Calculated properties

## Zr6AuC4 (zirconium gold carbide) in #63
r2SCAN meta-GGA results
states at the Fermi level: 0.36 per eV per atom

## ThCu4Si3 (thorium copper silicide) in #123
r2SCAN meta-GGA results
states at the Fermi level: 0.25 per eV per atom

## Cu-Ga-Al compound CuGa2Al in #11
r2SCAN meta-GGA results
states at the Fermi level: 0.27 per eV per atom

## La-Zn-Ga compound LaZn2Ga4 in #65
r2SCAN meta-GGA results
states at the Fermi level: 0.34 per eV per atom

## MgTi5Rh6 in Immm
r2SCAN meta-GGA results
states at the Fermi level: 1.00 per eV per atom

## Ho5Tl3 in I4/mcm
r2SCAN meta-GGA results
states at the Fermi level: 0.48 per eV per atom

## La-Pd-Cd compound LaPdCd in #189
r2SCAN meta-GGA results
states at the Fermi level: 0.70 per eV per atom

## Nb-Pd-Pt compound Nb2PdPt in #65
r2SCAN meta-GGA results
states at the Fermi level: 0.69 per eV per atom